Simulation summary

r2SCAN meta-GGA gives LaRuRhSi2 (space group I-4m2) an elastic constant (C11) of 275 GPa, an elastic constant (C12) of 115 GPa, an elastic constant (C13) of 76.9 GPa, an elastic constant (C33) of 157 GPa, an elastic constant (C44) of 92.6 GPa and an elastic constant (C66) of 125 GPa.

r2SCAN+rVV10 gives InSbS3 (space group Pnma) an elastic constant (C11) of 53.0 GPa, an elastic constant (C12) of 32.4 GPa, an elastic constant (C13) of 23.5 GPa, an elastic constant (C22) of 94.2 GPa, an elastic constant (C23) of 19.4 GPa and an elastic constant (C33) of 42.0 GPa.

r2SCAN meta-GGA predicts that rubidium chromium sulfide (RbCr₃S₅) (space group #12) has an elastic constant (C46) of -0.5 GPa.

r2SCAN meta-GGA gives TiGeO₄ (space group #119) an elastic constant (C11) of 368 GPa, an elastic constant (C12) of 122 GPa, an elastic constant (C13) of 153 GPa, an elastic constant (C33) of 264 GPa, an elastic constant (C44) of 65.6 GPa and an elastic constant (C66) of 71.6 GPa.

r2SCAN meta-GGA predicts that Ni₂Pt₃Zn₄ intermetallic (space group #12) has an elastic constant (C44) of 77.3 GPa, an elastic constant (C55) of 45.0 GPa, an elastic constant (C66) of 73.3 GPa, an elastic constant (C15) of 18.5 GPa, an elastic constant (C25) of -1.9 GPa and an elastic constant (C35) of -24.2 GPa.

r2SCAN+rVV10 predicts that C12H8Cl2CoN4S2 (space group P-1) has an elastic constant (C24) of -1.6 GPa, an elastic constant (C25) of -1.9 GPa, an elastic constant (C26) of -7.0 GPa, an elastic constant (C34) of 5.8 GPa, an elastic constant (C35) of 4.3 GPa and an elastic constant (C36) of 1.1 GPa.

r2SCAN meta-GGA gives Nb3Mo3B4 (space group Amm2) an elastic constant (C44) of 221 GPa, an elastic constant (C55) of 211 GPa and an elastic constant (C66) of 204 GPa.

r2SCAN meta-GGA gives IrZn₄ intermetallic (space group #15) an elastic constant (C44) of 37.6 GPa, an elastic constant (C55) of 49.4 GPa, an elastic constant (C66) of 57.9 GPa, an elastic constant (C15) of -18.0 GPa, an elastic constant (C25) of -3.1 GPa and an elastic constant (C35) of 0.6 GPa.

r2SCAN+U gives ZrVO4 (space group P2/c) an elastic constant (C46) of -0.3 GPa.

r2SCAN meta-GGA predicts that thallium(I) metaphosphate (TlPO₃) (space group #14) has an elastic constant (C46) of 8.7 GPa.

r2SCAN meta-GGA predicts that monoclinic thorium dicarbide has an elastic constant (C44) of 77.1 GPa, an elastic constant (C55) of 65.2 GPa, an elastic constant (C66) of 68.0 GPa, an elastic constant (C15) of -47.4 GPa, an elastic constant (C25) of 25.3 GPa and an elastic constant (C35) of -13.5 GPa.

r2SCAN meta-GGA predicts that yttrium molybdenum oxide (Y₂Mo₄O₁₅) (space group #14) has an elastic constant (C46) of -5.5 GPa.